DFT results

Task: estimate the DFT-PBEsol result for YSc2Ga2N5 (I4/mmm).
Answer: min. optical phonon freq. at Γ (imag. as negative) -167.6 cm^-1

Task: estimate the DFT-r2SCAN result for AuGaSTe (Cc).
Answer: average volume per atom 26 A^3/atom

Task: estimate the DFT-r2SCAN result for SrMgAu2Zn (I-4m2).
Answer: Im ε_inter at ħω = 3 eV 4.3 and Im ε_inter at ħω = 5 eV 4.6

Task: estimate the WC result for the point defect Sr_La (next to 8 Ge and 4 Pt) in La2PtGe3 (Pmm2) (1/8 substitution) (remark: doubtful: it includes the strain energy of another functional's geometry).
Answer: substitution energy 0.5 eV

Task: estimate the DFT-r2SCAN result for Cr6NiRh5 (Immm).
Answer: E_f -0.1 eV per atom

Q: What does DFT-r2SCAN give for Cu2ZnGeSe2S2 (Pmn2_1) (temperature: 300 K)?
A: The a-axis lattice thermal conductivity is 6.3 W/(m·K), the lattice contribution to the b-axis thermal conductivity is 4.7 W/(m·K) and the lattice thermal conductivity along the c axis is 6.5 W/(m·K).

Task: estimate the DFT-r2SCAN result for Ca4Al2Si2O11 (C2) (remark: signs depend on the cell's orientation).
Answer: lattice-mediated part of the Pockels coefficient r32 1.04 pm/V, lattice-mediated part of the Pockels coefficient r43 0.61 pm/V, lattice-mediated part of the Pockels coefficient r12 -0.31 pm/V, lattice-mediated part of the Pockels coefficient r61 -0.19 pm/V, lattice-mediated part of the Pockels coefficient r52 -0.25 pm/V and lattice-mediated part of the Pockels coefficient r22 -0.12 pm/V

Q: What does DFT-r2SCAN give for a (120)-oriented surface of Cd2Zn3O5 (Pna2_1)?
A: The E_surf is 1.1 J m-2.

Q: What does DFT-r2SCAN give for BaSr4Ca2 (C2/m)?
A: The mean Bader basin volume V_Bader of Ba is 52.4 Å^3, the mean Bader basin volume V_Bader of Sr is 47.8 Å^3 and the mean Bader basin volume V_Bader of Ca is 65.8 Å^3.

Q: What does HSE06 + SOC give for hole transport in lead sesquioxide (Cmcm)?
A: The Seebeck coefficient at 300 K and a carrier concentration of 1e+18 cm⁻³ is 630 uV/K, the Seebeck coefficient at 300 K and a carrier concentration of 1e+19 cm⁻³ is 434 uV/K, the Seebeck coefficient at 300 K and a carrier concentration of 1e+20 cm⁻³ is 249 uV/K and the Seebeck coefficient at 300 K and a carrier concentration of 1e+21 cm⁻³ is 123 uV/K.

Task: estimate the DFT-HSE06 result for magnesium hafnate (R-3).
Answer: theoretical minimum vertical gap between the valence and conduction bands 6.78 eV

Task: estimate the DFT-HSE06 result for BaZn4GeSi2 (P4/mmm).
Answer: theoretical E_gap 0.0 eV